Computed values

Formula  Symmetry  Theory  Result
tetragonal GaCd2CuTe4  I-4, tetragonal  r2SCAN+rVV10  min ω_opt(Γ) 40 1/cm; maximum phonon frequency ω_max at Γ (with NAC) 217 1/cm; dielectric factor 1/ε∞ − 1/ε0 in the Fröhlich coupling 0.0229
Li2La2Pr4Ga  I4/mmm  GGA-PBEsol  min ω_opt(Γ) 27 1/cm; highest Γ-point phonon frequency without LO–TO splitting 326 1/cm; in-phase vibration frequency of La and its periodic replicas 63 1/cm
orthorhombic ZrCuCsSe3  Cmcm, orthorhombic  r2SCAN+rVV10  min ω_opt(Γ) 31 1/cm; maximum phonon frequency ω_max at Γ (with NAC) 247 1/cm